YScCTe in P-6m2; DFT-PBEsol; elastic stiffness constant C33: 182.1 GPa; elastic stiffness constant C44: 72.25 GPa; Poisson's ratio (Voigt–Reuss–Hill average): 0.256; longitudinal acoustic velocity (polycrystalline average): 5.534 km s⁻¹; transverse wave speed cT in a polycrystalline solid: 3.168 km s⁻¹; ΘD (elastic): 388.8 K
PrPdIn in P-62m; DFT (r2SCAN); energy below which phonons contribute half of the electrical resistivity at 77 K: 10 meV
NbMoB2 in Pmc21; DFT (r2SCAN); perceptual lightness L*: 77; a* (CIELAB colour): -1; b* value: 1; colour coordinate C* (CIELAB): 2
Cu7Au5 in P4/mmm; DFT (r2SCAN); net magnetization: 0.00 μB/atom
CuHgI2 in P2/m; r2SCAN+rVV10; Cu–I nearest-neighbor distance: 2.57 Å; distance between nearest mercury atoms: 2.63 Å
(101) ReMnB4 surface in Pmmn; DFT (r2SCAN); work function Φ: 4.63 eV
Ir2Co4AlGa5 in I4/mmm; HSE03 (remark: doubtful); volume per atom: 12.8 Å³ per atom
CaP2 in P21/c; DFT (r2SCAN); wavenumber of the most intense infrared band: 209 cm⁻¹; band strength A of the most intense IR absorption: 271 km/mol; ΣI_IR: 872 km/mol; wavenumber of the highest-lying longitudinal polar phonon: 439 cm⁻¹
gallium antimonate in P21/c; MACE-MPA-0 (machine-learned potential); Voigt–Reuss–Hill shear modulus: 93.84 GPa; modulus of elasticity (Hill average): 239.0 GPa; Poisson's ratio (Voigt–Reuss–Hill average): 0.274; longitudinal acoustic velocity (polycrystalline average): 6.914 km s⁻¹; transverse wave speed cT in a polycrystalline solid: 3.860 km s⁻¹; ΘD (elastic): 571.4 K
Ba2La2Mn4O11 in Cmmm; r2SCAN+U; Ba phonon band center: 106 cm⁻¹; La phonon band center: 131 cm⁻¹; Mn phonon band center: 284 cm⁻¹; O phonon band center: 367 cm⁻¹
LaPdIn in P-62m; DFT (r2SCAN); volume per atom: 24.2 Å³ per atom
Sr2Ni4InSb3 in P-4m2; DFT (r2SCAN); barycentre of the filled part of the Sb 5s band referenced to the Fermi energy: -9.97 eV; number of electrons in occupied 5p states per Sb atom: 3.9; barycentre of the filled part of the Sb 5p band referenced to the Fermi energy: -3.47 eV
wurtz-stannite Cu2FeSiS4; r2SCAN shifted to the HSE06 gap; n∞: 2.55; high-frequency relative permittivity: 6.48; real part of the complex refractive index at 589 nm: 2.75; zero-frequency electronic birefringence Δn(0): 0.094; birefringence (λ = 589 nm): 0.144; E_onset (direct absorption, α = 1/μm): 2.61 eV
In3AlP4 in P-43m; DFT (r2SCAN); (∂Eg/∂T)_V at 300 K: -0.34 meV/K; electron-phonon zero-point renormalization of the band gap (fixed lattice): -63 meV; fixed-lattice el-ph ΔEg(300 K) including ZPR: -133 meV
In3GaS3Se3 in R3, -2% biaxial strain in the (0001) plane; DFT-PBEsol; minimum optical phonon frequency ω_min at the Γ point (imaginary modes negative): 46.36 cm⁻¹
B11 TiAu in P4/nmm; r2SCAN+rVV10; density of electronic states g(E) within roughly 0.4 eV on either side of the Fermi level: 0.533 states/eV per atom